Calculated properties

Formula  Symmetry  Method  Result
anglesite (PbSO₄)  -  optB88-vdW  cell volume 322.3 Å³; number of atoms in the cell 24
Na₂ZnSnO₄  I4̄2m  r2SCAN  conventional cell volume 229.3 Å³; number of formula units Z 2
LiFeS₂  R3m  r2SCANh  cell volume (hexagonal axes) 239.6 Å³; number of formula units Z 3
Cs₂AgBiCl₆ double perovskite  -  PET-OMAD-S (machine-learned potential)  unit cell volume 1217 Å³; number of formula units Z 4